Calculated properties

- Sb3AsO6 in P-1: r²SCAN+rVV10 unit cell volume 333.0 Å³, number of formula units Z 2
- Ba2SrW2O9 in R-3m: r²SCAN cell volume V (hexagonal axes, 42 atoms) 581.0 Å³
- RbTlHgS2 in P2/c: r²SCAN volume of the unit cell 340.8 Å³, number of formula units Z 2
- Ga2InAlP4 in P3m1: MACE-MPA-0 (machine-learned potential) unit cell volume (8 atoms) 178.5 Å³, volume per atom 22.31 Å³
- GeSi2 in P-3m1: GFN1-xTB (tight binding) conventional cell volume 136.7 Å³, number of formula units Z 2, volume per atom 22.78 Å³
- Fe4Al9 in P4/mmm: r²SCAN unit cell volume (13 atoms) 195.8 Å³
- Y2TeH4 in R-3m: mBEEF conventional cell volume (hexagonal axes) 294.4 Å³, number of formula units Z 3
- TaN2F4 in P-1: vdW-DF2 (remark: doubtful: the cell's symmetry or starting geometry may have kept it from a lower structure) volume of the unit cell 121.2 Å³, number of atoms in the cell 7
- In2PAs in I-42d: GFN1-xTB (tight binding) cell volume 435.9 Å³, number of formula units Z 4
- magnesium tin nitride in P3m1: GGA-PBEsol unit-cell volume (4 atoms) 56.15 Å³
- Sc2CS in P3m1: GGA-PBEsol unit cell volume 77.48 Å³, number of atoms in the cell 4, volume per atom 19.37 Å³
- antimonous sulfate in P21/c: r²SCAN conventional cell volume 909.8 Å³, number of formula units Z 4, volume per atom 13.38 Å³
- Al2TeSe in R3m: PBE+D3(BJ) volume of the conventional unit cell (hexagonal axes, 12 atoms) 328.4 Å³, volume per atom 27.36 Å³
- LaCuRhGe2 in I-4m2: r²SCAN unit cell volume (Z = 2) 185.4 Å³
- TiGaO3 in R-3: GGA-PBEsol unit cell volume (hexagonal axes, Z = 6) 302.9 Å³
- SrIrN in P4/mmm: r²SCAN+rVV10 cell volume V (3 atoms) 56.10 Å³, volume per atom 18.70 Å³